Computed values

1. ScIn2S4 (space group Imma): SOGGA electronic DOS in a window of about ±0.4 eV centered on the Fermi energy 0.402 states/eV per atom
2. CdSnGePAs (space group P1): PBEsol electronic DOS in a window of about ±0.4 eV centered on the Fermi energy 0.132 states/eV per atom
3. AgAuNi10 (space group C2/m): LDA electronic DOS in a window of about ±0.4 eV centered on the Fermi energy 1.593 states/eV per atom, spin polarization near E_F -55.32 %, maximum atom-resolved spin moment 0.542 μ_B
4. CoPt4 (space group I4/mmm): HSE06 electronic DOS in a window of about ±0.4 eV centered on the Fermi energy 0.533 states/eV per atom, spin polarization near E_F -39.43 %, maximum atom-resolved spin moment 2.445 μ_B
5. ScHf5N6 (space group C2/m), neutral Hf vacancy (site 3 of 3), 36-atom cell: r²SCAN+SOC electronic DOS in a window of about ±0.4 eV centered on the Fermi energy 0.212 states/eV per atom
6. Ti2Cr3Mo (space group R-3m): PBEsol electronic DOS in a window of about ±0.4 eV centered on the Fermi energy 0.698 states/eV per atom, shear modulus (VRH average) 73.45 GPa, modulus of elasticity (Hill average) 197.4 GPa, ω_max(Γ) of the simulation cell 412.1 cm-1, enthalpy of mixing ΔH_mix from the Fd-3m end members TiCr2 and TiMo2 22.85 meV per atom, Hill-averaged Poisson ratio 0.344
7. Sc2HfZrN4 (space group P4/mmm), 2/2 superlattice: r²SCAN electronic DOS in a window of about ±0.4 eV centered on the Fermi energy 0.212 states/eV per atom
8. CaAu5GaGe (space group Imm2): r²SCAN electronic DOS in a window of about ±0.4 eV centered on the Fermi energy 0.339 states/eV per atom
9. Ti4NbAl11 (space group P4mm), hafnium substitutional on niobium (Hf_{Nb}), sublattice concentration 1/4: r²SCAN electronic DOS in a window of about ±0.4 eV centered on the Fermi energy 0.403 states/eV per atom
10. HfNb6AlC4 (space group P-6m2): r²SCAN-L electronic DOS in a window of about ±0.4 eV centered on the Fermi energy 0.469 states/eV per atom
11. SnSi5C4Ge2 (space group Pmm2), neutral carbon vacancy (V_{C}) (site 1 of 4), 48 atoms per supercell: HSE06 electronic DOS in a window of about ±0.4 eV centered on the Fermi energy 0.064 states/eV per atom
12. Fe6Al2B (space group P-62m): r²SCAN electronic DOS in a window of about ±0.4 eV centered on the Fermi energy 0.493 states/eV per atom, spin polarization near E_F -52.41 %, maximum atom-resolved spin moment 2.666 μ_B
13. Au6Zn8Ga (space group R-3): r²SCAN electronic DOS in a window of about ±0.4 eV centered on the Fermi energy 0.250 states/eV per atom
14. Ir2AuZn4 (space group Cmmm), gallium substitutional on zinc (Ga_{Zn}) (11-fold site), sublattice concentration 1/16: HSE06 electronic DOS in a window of about ±0.4 eV centered on the Fermi energy 0.203 states/eV per atom
15. NbW3S4Se4 (space group P-6m2), neutral sulfur vacancy (V_{S}) (next to 3 W), 36 atoms per supercell: SCAN electronic DOS in a window of about ±0.4 eV centered on the Fermi energy 0.269 states/eV per atom
16. Ca2PtSi (space group R3m), gold substitutional on platinum (Au_{Pt}), sublattice concentration 1/7: r²SCAN electronic DOS in a window of about ±0.4 eV centered on the Fermi energy 0.601 states/eV per atom
17. IrNiCuAl3 (space group P4mm): AM05 electronic DOS in a window of about ±0.4 eV centered on the Fermi energy 0.265 states/eV per atom
18. Ta2Pt3S4Se6 (space group P3m1): HSE06+D3(BJ) electronic DOS in a window of about ±0.4 eV centered on the Fermi energy 0.217 states/eV per atom
19. Ru7Ge2Si5 (space group P4/mmm): HSE06 electronic DOS in a window of about ±0.4 eV centered on the Fermi energy 0.099 states/eV per atom
20. TaAlCo3Cu (space group R3m): r²SCAN electronic DOS in a window of about ±0.4 eV centered on the Fermi energy 0.603 states/eV per atom, spin polarization near E_F -41.91 %, maximum atom-resolved spin moment 1.547 μ_B
21. VCoSi (space group P-62m), neutral vanadium antisite on the cobalt site, 27 atoms per supercell: LDA electronic DOS in a window of about ±0.4 eV centered on the Fermi energy 1.006 states/eV per atom, total spin magnetic moment of the cell 0.001 μ_B, maximum atom-resolved spin moment 0.002 μ_B
22. ordered Mo0.5W0.5Si2 (space group P4/nmm), under biaxial strain of +2% in the (001) plane: r²SCAN electronic DOS in a window of about ±0.4 eV centered on the Fermi energy 0.097 states/eV per atom, E_strain 16.49 meV per atom, average in-plane normal stress (+ tensile, − compressive) 9.580 GPa
23. In2Se (space group P63/mmc), neutral indium vacancy (V_{In}), 24 atoms per supercell: PBEsol electronic DOS in a window of about ±0.4 eV centered on the Fermi energy 0.270 states/eV per atom
24. Ti6Pt7Al16 (space group Fm-3m), gold substitutional on platinum (Au_{Pt}) (site 1 of 2), sublattice concentration 1/7: SCAN electronic DOS in a window of about ±0.4 eV centered on the Fermi energy 0.303 states/eV per atom
25. ZrMo2Si3C6 (space group P3m1): M06-SX electronic DOS in a window of about ±0.4 eV centered on the Fermi energy 0.201 states/eV per atom
26. Zr5MnSb3 (space group P63/mcm), titanium substitutional on zirconium (Ti_{Zr}) (8-fold site), sublattice concentration 1/20: r²SCAN electronic DOS in a window of about ±0.4 eV centered on the Fermi energy 0.677 states/eV per atom, spin polarization near E_F -6.87 %, maximum atom-resolved spin moment 3.321 μ_B
27. L10 NiPt, arsenic substitutional on nickel (As_{Ni}), As doping level: 6.25%: PBEsol electronic DOS in a window of about ±0.4 eV centered on the Fermi energy 1.447 states/eV per atom, spin polarization near E_F -35.62 %, total spin magnetic moment of the cell 14.67 μ_B, maximum atom-resolved spin moment 0.720 μ_B
28. Sc4RhPt2Pd (space group R-3m), aluminum substitutional on platinum (Al_{Pt}), sublattice concentration 1/8: BEEF-vdW electronic DOS in a window of about ±0.4 eV centered on the Fermi energy 0.649 states/eV per atom
29. Sr2Pt3Sn (space group R-3m): OFR2 electronic DOS in a window of about ±0.4 eV centered on the Fermi energy 0.451 states/eV per atom
30. Sc2NiAl8 (space group P4/mmm): r²SCAN+SOC electronic DOS in a window of about ±0.4 eV centered on the Fermi energy 0.293 states/eV per atom
31. Al8Ge (space group I4/mmm): rMS-RPBEl (remark: doubtful) electronic DOS in a window of about ±0.4 eV centered on the Fermi energy 0.436 states/eV per atom
32. CaCu5-type SrPt5: r²SCAN electronic DOS in a window of about ±0.4 eV centered on the Fermi energy 0.645 states/eV per atom